Computed values

r²SCAN gives gamma-CaP₂O₆ [Cc] a hole mass (at 10° from [10−1]) of 14 m_e, a hole mass (along b) of 21 m_e and a hole mass (at 5° from [101]) of 23 m_e. r²SCAN gives Sr₂Pt₄Ga₃P [P4̄m2] a mean Bader charge (Sr) of 1.44 e, a mean Bader charge (Pt) of -1.05 e, a mean Bader charge (Ga) of 0.53 e and a mean Bader charge (P) of -0.26 e.